Formula  Symmetry  System  Method  Remark  Result
CaRhPN  No. 129  -  r2SCAN  -  CIE L* 57; CIELAB a* -6; yellowness (b*) -4; chroma in the CIE L*a*b* colour space 7
IrSF  No. 156  -  r²SCAN+rVV10  -  linear pressure coefficient of E_g -73.7 meV/GPa; calculated change in band gap per unit volumetric strain 3.22 eV; calculated volume deformation potential of the minimum direct band gap 0.57 eV; bulk modulus of elasticity 43.8 GPa
scheelite lanthanum orthoniobate  -  Eu_La, growth conditions giving the lowest defect formation energy  r²SCAN with HSE06 band edges  further charges may be stable  defect formation energy of the 0 charge state for E_F at the valence band edge 0.07 eV; defect formation energy of the -1 charge state for E_F at the valence band edge 3.63 eV
DyNi₂B₂C (dysprosium nickel borocarbide)  No. 139  -  r2SCAN  -  ⟨ε_2^inter⟩ (800–2500 nm) 20
BaAl₂Si₂  No. 63  -  r2SCAN  metallic, and in good metals electrons carry most of the heat  electronic thermal conductivity from the Wiedemann–Franz law at 300 K 12 W/mK; ratio of bulk modulus to shear modulus 1.73; longitudinal sound velocity 5.56 km/s; transverse speed of sound 3.18 km/s; average speed of sound 3.53 km/s; Θ_D 364 K; minimum lattice thermal conductivity 0.80 W/mK
Mg₂Pd₄Cu₃  No. 12  -  r2SCAN  -  volume-normalized absorption cross section of a small nanosphere in water (400–700 nm) 23 μm²/μm³; volume-normalized absorption cross section of a small nanosphere in water (700–1350 nm) 5.1 μm²/μm³
NdRhZn  No. 62  -  r2SCAN  -  worst-axis ρ_0λ 37.9 ×10⁻¹⁶ Ω m²
CoZrSbO₆  No. 102  -  r²SCAN+U  -  absolute value of the nuclear quadrupole coupling constant of zirconium 32.9 MHz; position of the highest-frequency peak in the zirconium NQR spectrum 9.82 MHz; antimony electric field gradient (V_zz) 4.28 ×10²¹ V/m²; electric field gradient asymmetry η at the antimony nucleus 0.36; absolute value of the nuclear quadrupole coupling constant of antimony 56.1 MHz; position of the highest-frequency peak in the antimony NQR spectrum 16.4 MHz